HfTaWMo (Pmmm, No. 47), in the TiTaWMo lattice / PBEsol / room-temperature resistivity 9.4 uOhm cm